First-principles data

When Ca2ZrMoO6 [P2_1/c] is calculated with r²SCAN+U (remark: without LO-TO splitting), the ω_max(Γ) is 777 1/cm.
We ran optB88-vdW on K2CoF2Br2 [C2/m] ((001) biaxial strain, ε = +1%) and found that its total magnetic moment per atom is 0.43 μB/atom.
When CrSnF4 [C2/c] is calculated with r²SCAN+U, the size of the spin moment per chromium atom with spin-orbit interaction included is 3.12 μB.
When the point defect Cl_O in La3AlO6 [Cmc2_1] (4a (0, 0.45, 0.69), allowed μi giving the lowest defect ΔHf) is calculated with r²SCAN with HSE06 band edges (remark: further charges may be stable), the defect formation energy of the +1 charge state for EF at the valence band edge is -2.43 eV, the defect formation energy of the 0 charge state for EF at the valence band edge is 2.52 eV and the defect formation energy of the -1 charge state for EF at the valence band edge is 7.40 eV.
When MgCdCu3Al [P6_3mc] is calculated with PBEsol (remark: without LO-TO splitting), the ω_max(Γ) is 385 1/cm.
We ran r²SCAN+rVV10 on C19H17N [P2_1] and found that its compression modulus is 10 GPa.
When Sc4Ru2CuAl [R-3m] is calculated with r2SCAN, the plasma frequency ωp is 4.24 eV, the Fermi-surface rms average of vF is 4.80 ×10⁵ m/s, the ρ·λ is 13.9 ×10⁻¹⁶ Ω m², the minimum unscreened plasma frequency is 3.98 eV, the largest principal plasma frequency is 4.36 eV and the ρλ product along the best axis is 13.1 ×10⁻¹⁶ Ω m².
When BaCoV2O8 [P-3] is calculated with r²SCAN + spin-orbit coupling, the magnetocrystalline anisotropy constant is 0.0003 MJ/m³, the magnetocrystalline anisotropy (MCA) is 0.0003 meV per magnetic atom and the μ₀M_spin is 0.07 T.
We ran r²SCAN+rVV10 on TlAgSbBr6 [P-31c] and found that its Sb NQCC (absolute value) is 15.3 MHz, its highest NQR transition frequency for Sb is 4.59 MHz, its principal EFG component Vzz at the Br site is 27.1 ×10²¹ V/m², its Br-site field-gradient asymmetry parameter is 0.96, its Br NQCC (absolute value) is 203 MHz and its highest NQR transition frequency for Br is 116 MHz.
We ran r2SCAN on HfZr2Ni4Bi4 [I-42m] and found that its ΔEf is -0.42 eV per atom.
We ran r²SCAN+U on La4Mo2O11 [P42/n] and found that its shear elastic modulus is 59.0 GPa, its Young's modulus of elasticity is 154 GPa, its Poisson's coefficient ν is 0.31, its crystallographic density Dx is 6.39 g/cm^3, its K is 133 GPa and its universal elastic anisotropy index is 0.09.
When CoPt2Ni2 [I4mm] is calculated with PBEsol+DMFT, the highest long-lived on-site d-electron moment in the paramagnetic (PM) phase is 1.364 μB, the maximum short-time (τ = 0) d-shell moment is 1.801 μB and the effective mass enhancement is 2.595.
When the point defect Ta_Ag in AgTaO3 [R-3c] (Δμ from equilibrium with the host's decomposition products) is calculated with r²SCAN with HSE06 band edges (remark: further charges may be stable), the defect formation energy of the +4 charge state for EF at the valence band edge is -3.82 eV, the defect formation energy of the +1 charge state for EF at the valence band edge is 6.27 eV and the defect formation energy of the 0 charge state for EF at the valence band edge is 9.64 eV.
We ran HSE06 on Mg2Pd2Al [Immm] (+1.5% uniaxial strain along [001], other dimensions held) (remark: without LO-TO splitting) and found that its ω_max(Γ) is 369 1/cm.
When an YBiF6(100) slab [Fm-3m] (terminated by F over YBiF4, from the bulk band edges) is calculated with r2SCAN, the CBM depth below vacuum is 2.78 eV.
When Hf4Cu2S [C2/m] is calculated with r2SCAN, the stiffness matrix element C11 is 170 GPa, the stiffness matrix element C12 is 125 GPa, the stiffness matrix element C13 is 107 GPa, the stiffness matrix element C22 is 206 GPa, the stiffness matrix element C23 is 97.2 GPa and the stiffness matrix element C33 is 233 GPa.
We ran r2SCAN on a Co5Ga3(010) slab [Cmmm] (terminated by Co2Ga2 over Co3Ga and, on the other side, terminated by Co3Ga over Co2Ga2) and found that its avg. surface energy γs is 1.82 J/m² and its average tensile surface stress (τ11 + τ22)/2 is 2.7 N/m.
When MgTi2O4 [P1] is calculated with r²SCAN+U, the electron m* at 4° relative to [1−10] is 1.3 m_0 and the electron m* at 4° relative to [110] is 5.5 m_0.
When amorphous Si67H33 at 2.074 g/cm³ is calculated with r²SCAN+rVV10 (remark: a learned potential made the glass), the high-frequency dielectric constant is 11.0 and the zero-frequency dielectric constant is 12.4.
We ran r2SCAN on Ag5Pd2F12 [P-1] and found that its distance to the convex hull is 53 meV per atom, its cohesive energy per atom is 3.07 eV per atom and its crystallographic density Dx is 5.81 g/cm^3.
When K2AcSbSe4 [P2/m] is calculated with PET-OMat-S (machine-learned potential), the lowest optical phonon frequency at Γ (imaginary shown as negative) is -58.34 1/cm.
We ran r²SCAN+rVV10 on AuAsS [P2_1] and found that its shear elastic modulus is 12 GPa and its Young's modulus of elasticity is 32 GPa.
We ran HSE06 + spin-orbit coupling on YPdAs [Pnma] and found that its equilibrium electron-hole pair density of the undoped crystal at 300 K is 5.2e+18 per cm³, its equilibrium electron-hole pair density of the undoped crystal at 600 K is 2.3e+19 per cm³ and its equilibrium electron-hole pair density of the undoped crystal at 900 K is 5.2e+19 per cm³.
We ran HISS on MgZn4Se3Te2 [R3m] and found that its CBM effective mass is 0.16 m_0.
When Ta2BSe2 [R-3m] is calculated with r²SCAN+rVV10, the mean atomic volume is 17.8 Å3/atom.
When C15H12Br2O [Cc] is calculated with r²SCAN+rVV10, the distance to the convex hull is 183 meV per atom, the cohesive energy per atom is 5.04 eV per atom and the crystallographic density Dx is 1.83 g/cm^3.
When Pd4Pt4Au [I4/mmm] is calculated with r2SCAN, the interband ε2 at 0.5 eV is 108, the interband ε2 at 0.75 eV is 62, the interband ε2 at 1 eV is 46, the interband ε2 at 1.25 eV is 36, the interband ε2 at 1.5 eV is 28 and the interband ε2 at 2 eV is 19.
We ran r2SCAN on Sc2RuAu [P4/mmm] and found that its L* value is 70, its colour parameter a* is 6, its b* (CIELAB color) is -2 and its C* value in CIELAB color space is 6.
We ran r2SCAN on Sc2RuAl [Fm-3m] and found that its crystallographic density Dx is 5.11 g/cm^3, its energy relative to the most stable decomposition products is 64 meV per atom, its cohesive energy per atom is 5.04 eV per atom and its electronic density of states at the Fermi level N(EF) is 0.54 per eV per atom.
When NbCrSn4 [F222] is calculated with r2SCAN, the mean atomic volume is 21.9 Å3/atom.
When Zr2CuGeSi3 [Cmcm] is calculated with r²SCAN, from the optical spectrum, the ωp,intra is 3.32 eV.
When Hg0.6875Zn0.3125Te/Hg0.375Cd0.625Se0.625Te0.375 on CdTe(110) is calculated with HSE06 + spin-orbit coupling, the CBM of the second layer relative to the first layer is -0.240 eV, the VBM of the first layer relative to the second layer is 0.374 eV, the computed energy gap of the first layer is 0.124 eV and the computed energy gap of the second layer is 0.258 eV.